Simulation summary

Sr₇Zr(BO₃)₆ (R3̄, #148), La incorporated on the Sr sublattice (LaSr), site at 0 0 0, multiplicity 3, Wyckoff letter a / r²SCAN with HSE06 band edges (remark: further charges may be stable) / zero phonon line (hole capture at charge 0): 4.33 eV / relaxation energy (hole capture at charge 0): 1.24 eV / mean phonon energy (hole capture at charge 0): 77 meV / lower bound on the Huang Rhys factor (hole capture at charge 0): 16.2 / classical barrier to nonradiative capture (hole capture at charge 0): 1.93 eV / emission peak if radiative (hole capture at charge 0): 3.09 eV